Simulation summary

Q: What does r²SCAN+D4 give for Cl3F2HP2 (P1, triclinic)?
A: The calculated density is 1.92 g cm⁻³ and the decomposition energy ΔEd (compound minus competing phases) is 109 meV/atom.